DFT results

crystal  space group  theory  result
Rb2InAcCl6  P21/c  r2SCAN+rVV10  number of 5f electrons per actinium atom in filled states 0.4; band center ε_5f − E_VBM of occupied Ac states -2.26 eV; number of 3p electrons per chlorine atom in filled states 5.5; band center ε_3p − E_VBM of occupied Cl states -2.41 eV
ordered Cs1.5Na0.5Re3C3N3S4  #53  r2SCAN meta-GGA  number of 5p electrons per cesium atom in filled states 6.0; band center ε_5p − E_VBM of occupied Cs states -7.66 eV; number of 5d electrons per rhenium atom in filled states 5.5; band center ε_5d − E_VBM of occupied Re states -3.00 eV; number of 2p electrons per carbon atom in filled states 2.5; band center ε_2p − E_VBM of occupied C states -4.02 eV
molybdenum rhodium phosphide (MoRhP)  #189  r2SCAN meta-GGA  number of 4d electrons per molybdenum atom in filled states 5.4; band center ε_4d − EF of occupied Mo states -2.70 eV; number of 4d electrons per rhodium atom in filled states 8.1; band center ε_4d − EF of occupied Rh states -3.80 eV; number of 3p electrons per phosphorus atom in filled states 3.4; band center ε_3p − EF of occupied P states -5.63 eV
Hg3PaS2Cl6  #12  r2SCAN+rVV10  number of 5d electrons per mercury atom in filled states 9.9; band center ε_5d − EF of occupied Hg states -7.84 eV; number of 6d electrons per protactinium atom in filled states 2.2; number of 3p electrons per sulfur atom in filled states 4.7
La2MnCuAs2O2  #115  r2SCAN meta-GGA  number of 5d electrons per lanthanum atom in filled states 1.4; band center ε_5d − EF of occupied La states -4.06 eV; number of 4f electrons per lanthanum atom in filled states 0.2; band center ε_4f − EF of occupied La states -3.13 eV; number of 3d electrons per manganese atom in filled states 5.5; band center ε_3d − EF of occupied Mn states -3.25 eV
Zn2P2S6  C2/m  r2SCAN+rVV10  number of 3d electrons per zinc atom in filled states 10; band center ε_3d − E_VBM of occupied Zn states -6.35 eV; number of 3p electrons per phosphorus atom in filled states 2.9; number of 3p electrons per sulfur atom in filled states 4.7; band center ε_3p − E_VBM of occupied S states -2.84 eV
VPd7 intermetallic  #139  r2SCAN meta-GGA  number of 3d electrons per vanadium atom in filled states 3.6; band center ε_3d − EF of occupied V states -2.11 eV; number of 4d electrons per palladium atom in filled states 9.3; band center ε_4d − EF of occupied Pd states -2.77 eV
K2TeSe2  #36  r2SCAN+rVV10  number of 3p electrons per potassium atom in filled states 6.0; band center ε_3p − E_VBM of occupied K states -13.85 eV; number of 5s electrons per tellurium atom in filled states 1.9; band center ε_5s − E_VBM of occupied Te states -11.14 eV; number of 5p electrons per tellurium atom in filled states 3.9; band center ε_5p − E_VBM of occupied Te states -3.05 eV
scandium zirconium tantalum carbide (ScZrTa2C4)  #139  r2SCAN meta-GGA  number of 3d electrons per scandium atom in filled states 1.9; number of 4d electrons per zirconium atom in filled states 2.8; number of 5d electrons per tantalum atom in filled states 3.6; number of 2p electrons per carbon atom in filled states 3.4; band center ε_2p − EF of occupied C states -3.54 eV
silver lead oxide (Ag5Pb2O6)  #162  r2SCAN meta-GGA  number of 2p electrons per oxygen atom in filled states 4.9; band center ε_2p − EF of occupied O states -4.29 eV
Mg3Pd4Al2 intermetallic  #164  r2SCAN meta-GGA  number of 4d electrons per palladium atom in filled states 9.5; band center ε_4d − EF of occupied Pd states -3.60 eV; number of 3p electrons per aluminum atom in filled states 2.7; band center ε_3p − EF of occupied Al states -3.39 eV
calcium bismuth gallium oxide (CaBiGaO4)  #63  r2SCAN meta-GGA  number of 4p electrons per gallium atom in filled states 0.8; band center ε_4p − E_VBM of occupied Ga states -3.84 eV; number of 2p electrons per oxygen atom in filled states 5.1; band center ε_2p − E_VBM of occupied O states -2.72 eV
strontium lanthanum indium selenide (Sr2LaInSe5)  #36  r2SCAN+rVV10  number of 5d electrons per lanthanum atom in filled states 1.8; number of 4f electrons per lanthanum atom in filled states 0.2; band center ε_4f − E_VBM of occupied La states -0.87 eV; number of 5s electrons per indium atom in filled states 1.0; band center ε_5s − E_VBM of occupied In states -5.81 eV; number of 5p electrons per indium atom in filled states 1.7
CrAmOS2  #12  r2SCAN meta-GGA  number of 3d electrons per chromium atom in filled states 4.4; band center ε_3d − E_VBM of occupied Cr states -2.63 eV; number of 6d electrons per americium atom in filled states 1.3; band center ε_6d − E_VBM of occupied Am states -4.07 eV; number of 5f electrons per americium atom in filled states 6.3; band center ε_5f − E_VBM of occupied Am states -0.95 eV
CuSnVS4  Imma  r2SCAN meta-GGA  number of 3d electrons per copper atom in filled states 9.7; band center ε_3d − EF of occupied Cu states -1.87 eV; number of 5s electrons per tin atom in filled states 1.2; band center ε_5s − EF of occupied Sn states -8.25 eV; number of 5p electrons per tin atom in filled states 1.9; number of 3d electrons per vanadium atom in filled states 3.6
CaTa2Rh3 intermetallic  #123  r2SCAN meta-GGA  number of 5d electrons per tantalum atom in filled states 3.8; band center ε_5d − EF of occupied Ta states -3.57 eV; number of 4d electrons per rhodium atom in filled states 8.3; band center ε_4d − EF of occupied Rh states -3.32 eV